Ti3Cu in Pm-3m
functional: PBE
cell volume V: 62.88 Å³
number of atoms in the cell: 4

Sb2TeS2 in Pnma
functional: r²SCAN+rVV10
cell volume (Z = 4): 586.8 Å³

BaSrOSe in Pca2_1
functional: r²SCAN+rVV10
unit cell volume (16 atoms): 476.6 Å³

Ti2CuAl3 in P2/m
functional: PBEsol
unit cell volume (6 atoms): 89.06 Å³

GeSi2O6 in C2
functional: rigid-ion Morse (force field)
conventional cell volume: 247.3 Å³
number of formula units Z: 2

palladium tetrafluoride in I4_1md
functional: r²SCAN
volume of the unit cell: 252.2 Å³
number of formula units Z: 4

BaPb in Cmcm
functional: revPBE
cell volume (Z = 4): 348.9 Å³

WNi2 in Immm
functional: HSE06
cell volume (Z = 2): 72.08 Å³
volume per atom: 12.01 Å³

Sr2ScAgO4 in P4/mmm
functional: HSE06
cell volume (Z = 1): 135.6 Å³

Cu2CdSiS4 in C2
functional: PBEsol
volume of the unit cell (16 atoms): 299.6 Å³

Ge2Al2Se5 in P-3m1
functional: LDA
unit cell volume: 188.5 Å³
number of atoms in the cell: 9
volume per atom: 20.95 Å³

KAt in Fm-3m
functional: PBEsol
unit cell volume: 371.6 Å³
number of formula units Z: 4